Simulation summary

plumboselite (Pb3O2(SeO3)) | r2SCAN+rVV10 and r2SCAN | position of the strongest infrared absorption band 388 cm⁻¹ | intensity of the strongest IR band 1096 km/mol | total infrared intensity 6920 km/mol | frequency of the highest polar LO mode 795 cm⁻¹
Ba2YBiO6 [R-3] | r²SCAN | position of the strongest infrared absorption band 552 cm⁻¹ | intensity of the strongest IR band 2189 km/mol | total infrared intensity 8434 km/mol | frequency of the highest polar LO mode 652 cm⁻¹
BaAg2GeSe2S2 [C2] | r2SCAN+rVV10 and r2SCAN | position of the strongest infrared absorption band 381 cm⁻¹ | intensity of the strongest IR band 303 km/mol | total infrared intensity 1599 km/mol | frequency of the highest polar LO mode 399 cm⁻¹
Ca2ZnAs2 [Cmc21] | r²SCAN | position of the strongest infrared absorption band 204 cm⁻¹ | intensity of the strongest IR band 567 km/mol | total infrared intensity 1656 km/mol | frequency of the highest polar LO mode 263 cm⁻¹
Si2(CN2)N2 [Aea2] | r²SCAN | position of the strongest infrared absorption band 2333 cm⁻¹ | intensity of the strongest IR band 5114 km/mol | total infrared intensity 12586 km/mol | frequency of the highest polar LO mode 2478 cm⁻¹
Ba(VO)2(PO4)2 [P21/c] | r2SCAN+U and HSE06 | position of the strongest infrared absorption band 985 cm⁻¹ | intensity of the strongest IR band 1371 km/mol | total infrared intensity 12376 km/mol | frequency of the highest polar LO mode 1201 cm⁻¹
CaMg2Se3 [Immm] | r²SCAN | position of the strongest infrared absorption band 197 cm⁻¹ | intensity of the strongest IR band 719 km/mol | total infrared intensity 2485 km/mol | frequency of the highest polar LO mode 304 cm⁻¹
Ba5Ta2O9(O2) [C2/c] | r²SCAN | position of the strongest infrared absorption band 277 cm⁻¹ | intensity of the strongest IR band 2386 km/mol | total infrared intensity 14094 km/mol | frequency of the highest polar LO mode 810 cm⁻¹
LiTlO2 [I41/amd] | r²SCAN | position of the strongest infrared absorption band 420 cm⁻¹ | intensity of the strongest IR band 1072 km/mol | total infrared intensity 3009 km/mol | frequency of the highest polar LO mode 552 cm⁻¹
AgAlP2Se6 [C2] | r2SCAN+rVV10 and r2SCAN | position of the strongest infrared absorption band 242 cm⁻¹ | intensity of the strongest IR band 628 km/mol | total infrared intensity 2310 km/mol | frequency of the highest polar LO mode 481 cm⁻¹
BaLaAgTeS2 [Cmcm] | r2SCAN+rVV10 and r2SCAN | position of the strongest infrared absorption band 165 cm⁻¹ | intensity of the strongest IR band 677 km/mol | total infrared intensity 1828 km/mol | frequency of the highest polar LO mode 258 cm⁻¹
α-CsCl [Pm-3m] | r2SCAN+rVV10 and r2SCAN | position of the strongest infrared absorption band 107 cm⁻¹ | intensity of the strongest IR band 181 km/mol | total infrared intensity 181 km/mol | frequency of the highest polar LO mode 166 cm⁻¹; vs experiment: zone-centre LO phonon 165 cm⁻¹ (CsCl type, infrared reflectivity oscillator fit)
Ba5Hf4S13 [I4/mmm] | r2SCAN+rVV10 and r2SCAN | position of the strongest infrared absorption band 83 cm⁻¹ | intensity of the strongest IR band 5977 km/mol | total infrared intensity 20129 km/mol | frequency of the highest polar LO mode 423 cm⁻¹
BaYAuTe2Se [Cmcm] | r2SCAN+rVV10 and r2SCAN | position of the strongest infrared absorption band 119 cm⁻¹ | intensity of the strongest IR band 421 km/mol | total infrared intensity 1275 km/mol | frequency of the highest polar LO mode 190 cm⁻¹
InSe [C2/m] | r2SCAN+rVV10 and r2SCAN | position of the strongest infrared absorption band 119 cm⁻¹ | intensity of the strongest IR band 188 km/mol | total infrared intensity 378 km/mol | frequency of the highest polar LO mode 211 cm⁻¹
Ta9O21(PO4) [I-4] | r²SCAN | position of the strongest infrared absorption band 796 cm⁻¹ | intensity of the strongest IR band 19631 km/mol | total infrared intensity 65216 km/mol | frequency of the highest polar LO mode 1120 cm⁻¹
Ag2BeSiS4 [I-4] | r²SCAN | position of the strongest infrared absorption band 522 cm⁻¹ | intensity of the strongest IR band 1235 km/mol | total infrared intensity 3560 km/mol | frequency of the highest polar LO mode 569 cm⁻¹
Mg2CoF6 [R3] | r2SCAN+U and HSE06 | position of the strongest infrared absorption band 417 cm⁻¹ | intensity of the strongest IR band 836 km/mol | total infrared intensity 2249 km/mol | frequency of the highest polar LO mode 595 cm⁻¹
AlF3 [Im-3] | r²SCAN | position of the strongest infrared absorption band 655 cm⁻¹ | intensity of the strongest IR band 828 km/mol | total infrared intensity 1478 km/mol | frequency of the highest polar LO mode 807 cm⁻¹
CaB2N2H10 [C2] | r2SCAN+rVV10 and r2SCAN | position of the strongest infrared absorption band 2374 cm⁻¹ | intensity of the strongest IR band 890 km/mol | total infrared intensity 5847 km/mol | frequency of the highest polar LO mode 3528 cm⁻¹
MgF2 [Pbcn] | r²SCAN | position of the strongest infrared absorption band 455 cm⁻¹ | intensity of the strongest IR band 176 km/mol | total infrared intensity 807 km/mol | frequency of the highest polar LO mode 625 cm⁻¹
K6InTe4Cl [P63mc] | r2SCAN+rVV10 and r2SCAN | position of the strongest infrared absorption band 147 cm⁻¹ | intensity of the strongest IR band 447 km/mol | total infrared intensity 1237 km/mol | frequency of the highest polar LO mode 189 cm⁻¹
InSb3Se6 [P21/m] | r2SCAN+rVV10 and r2SCAN | position of the strongest infrared absorption band 76 cm⁻¹ | intensity of the strongest IR band 622 km/mol | total infrared intensity 3226 km/mol | frequency of the highest polar LO mode 229 cm⁻¹
HgAu2F8 [P4/mcc] | r²SCAN | position of the strongest infrared absorption band 566 cm⁻¹ | intensity of the strongest IR band 748 km/mol | total infrared intensity 2103 km/mol | frequency of the highest polar LO mode 625 cm⁻¹
Zn3WN4 [I-42m] | r²SCAN | position of the strongest infrared absorption band 702 cm⁻¹ | intensity of the strongest IR band 3778 km/mol | total infrared intensity 8136 km/mol | frequency of the highest polar LO mode 824 cm⁻¹
Sb16Se21S3 [P-1] | r2SCAN+rVV10 and r2SCAN | position of the strongest infrared absorption band 84 cm⁻¹ | intensity of the strongest IR band 4457 km/mol | total infrared intensity 21540 km/mol | frequency of the highest polar LO mode 314 cm⁻¹
LiClO4·3H2O [P63mc] | r2SCAN+rVV10 and r2SCAN | position of the strongest infrared absorption band 3717 cm⁻¹ | intensity of the strongest IR band 2902 km/mol | total infrared intensity 8927 km/mol | frequency of the highest polar LO mode 3753 cm⁻¹
Ba5Y8Mn4O21 [I4/m] | r2SCAN+U and HSE06 | position of the strongest infrared absorption band 325 cm⁻¹ | intensity of the strongest IR band 7459 km/mol | total infrared intensity 29229 km/mol | frequency of the highest polar LO mode 606 cm⁻¹
rhombohedral perovskite KNbO3 | r²SCAN | position of the strongest infrared absorption band 230 cm⁻¹ | intensity of the strongest IR band 4154 km/mol | total infrared intensity 9145 km/mol | frequency of the highest polar LO mode 819 cm⁻¹
stranskiite (CuZn2(AsO4)2) | r2SCAN and HSE06 | position of the strongest infrared absorption band 775 cm⁻¹ | intensity of the strongest IR band 1181 km/mol | total infrared intensity 6589 km/mol | frequency of the highest polar LO mode 918 cm⁻¹
Na2S4O6·2H2O [C2] | r²SCAN | position of the strongest infrared absorption band 3724 cm⁻¹ | intensity of the strongest IR band 1110 km/mol | total infrared intensity 8046 km/mol | frequency of the highest polar LO mode 3737 cm⁻¹
Ge4SiS6 [Cc] | r2SCAN+rVV10 and r2SCAN | position of the strongest infrared absorption band 482 cm⁻¹ | intensity of the strongest IR band 517 km/mol | total infrared intensity 4736 km/mol | frequency of the highest polar LO mode 557 cm⁻¹